| Compound | Space group | Method | Remark | B/G ratio | Longitudinal sound velocity [km s⁻¹] | S-wave velocity VS [km s⁻¹] | Mean sound speed [km s⁻¹] | Debye temperature [K] | Minimum lattice contribution to the thermal conductivity [W m⁻¹ K⁻¹] |
|---|---|---|---|---|---|---|---|---|---|
| NbPt2Zn | P4/mmm | r2SCAN | metallic, and in good metals electrons carry most of the heat | 2.21 | 4.82 | 2.56 | 2.86 | 344 | 0.90 |
| La3Ir2Ga4 | C2/m | r2SCAN | metallic, and in good metals electrons carry most of the heat | 2.77 | 3.61 | 1.78 | 2.00 | 211 | 0.50 |
| scheelite ScVO4 | - | r2SCAN | - | 3.31 | 7.59 | 3.52 | 3.97 | 541 | 1.7 |
| CsVCl3 | P63/mmc | r2SCAN+U+rVV10 | - | 1.92 | 3.19 | 1.77 | 1.97 | 196 | 0.42 |
| SrCa4P8 | C2/m | r2SCAN | - | 1.37 | 6.26 | 3.81 | 4.21 | 440 | 0.95 |
| Ca3MgTe4 | P4/mmm | r2SCAN+rVV10 | - | 1.54 | 4.27 | 2.52 | 2.79 | 266 | 0.53 |
| Be4B6O12Se | I-43m | r2SCAN | - | 1.46 | 10.9 | 6.52 | 7.21 | 1067 | 3.3 |
| Sr4Pt3Zn | Pmm2 | r2SCAN | metallic, and in good metals electrons carry most of the heat | 2.10 | 3.14 | 1.70 | 1.89 | 187 | 0.40 |
| Rb4Au2O | I4/mmm | r2SCAN | - | 2.31 | 2.14 | 1.12 | 1.26 | 112 | 0.22 |
| ThCuPO | P4/nmm | r2SCAN | metallic, and in good metals electrons carry most of the heat | 1.81 | 5.29 | 2.98 | 3.32 | 394 | 1.0 |
| LaMg9Al3 | C2/m | r2SCAN | metallic, and in good metals electrons carry most of the heat | 1.41 | 6.13 | 3.70 | 4.09 | 434 | 0.96 |
| Mg5Zn | Cm | r2SCAN | metallic, and in good metals electrons carry most of the heat | 2.27 | 5.24 | 2.76 | 3.09 | 334 | 0.79 |
| GdNiGa4 | Cmcm | r2SCAN | metallic, and in good metals electrons carry most of the heat | 1.80 | 4.54 | 2.57 | 2.86 | 331 | 0.81 |
| CuGa2O4 | I41/amd | r2SCAN | - | 2.55 | 6.76 | 3.43 | 3.84 | 528 | 1.6 |
| Ca2LaInN | P4/mmm | r2SCAN+rVV10 | metallic, and in good metals electrons carry most of the heat | 1.55 | 4.89 | 2.88 | 3.19 | 326 | 0.70 |
| ZrTeS | R3m | r2SCAN+rVV10 | - | 1.91 | 3.19 | 1.77 | 1.97 | 194 | 0.41 |
| SrAu2Zn3 | P6/mmm | r2SCAN | metallic, and in good metals electrons carry most of the heat | 2.65 | 3.56 | 1.78 | 2.00 | 222 | 0.55 |
| MgV5O10 | P1 | r2SCAN+U | - | 1.96 | 7.74 | 4.27 | 4.75 | 638 | 1.8 |
| ZnBe2S3 | Fdd2 | r2SCAN | - | 1.63 | 7.27 | 4.22 | 4.68 | 553 | 1.4 |
| Sr3ZnIrO6 | C2/c | r2SCAN | - | 2.33 | 5.21 | 2.72 | 3.04 | 379 | 1.0 |
| TaVMo2B4 | Amm2 | r2SCAN | metallic, and in good metals electrons carry most of the heat | 1.43 | 7.92 | 4.77 | 5.27 | 723 | 2.1 |
| Ni7Ge | P-6m2 | r2SCAN | metallic, and in good metals electrons carry most of the heat | 2.61 | 5.82 | 2.93 | 3.29 | 443 | 1.3 |
| FePdPt2O6 | Cmmm | r2SCAN+U | - | 2.84 | 5.74 | 2.81 | 3.16 | 420 | 1.3 |
| NiPSe3 | C2/m | r2SCAN+rVV10 | - | 1.62 | 3.60 | 2.09 | 2.32 | 249 | 0.56 |
| La2MgIr4Ge3 | P-4m2 | r2SCAN | metallic, and in good metals electrons carry most of the heat | 3.39 | 4.25 | 1.96 | 2.21 | 246 | 0.64 |
| HoHSe | P-6m2 | r2SCAN | - | 1.29 | 4.73 | 2.92 | 3.22 | 378 | 0.92 |
| Pd6Cu5Ga | Cmmm | r2SCAN | metallic, and in good metals electrons carry most of the heat | 3.09 | 4.84 | 2.30 | 2.59 | 325 | 0.93 |
| TaNbVO6 | P-31c | r2SCAN+U | - | 1.93 | 7.32 | 4.05 | 4.51 | 601 | 1.7 |
| Mg2HfS4 | P4122 | r2SCAN | - | 2.56 | 5.30 | 2.68 | 3.01 | 322 | 0.77 |
| CaPdSi3 | I4mm | r2SCAN | metallic, and in good metals electrons carry most of the heat | 2.55 | 5.89 | 2.99 | 3.35 | 383 | 0.98 |
| PCl3 | Pnma | r2SCAN+rVV10 | - | 1.93 | 2.71 | 1.50 | 1.67 | 165 | 0.35 |
| BaLa2Mg9 | R-3m | r2SCAN | metallic, and in good metals electrons carry most of the heat | 1.79 | 4.33 | 2.45 | 2.72 | 264 | 0.55 |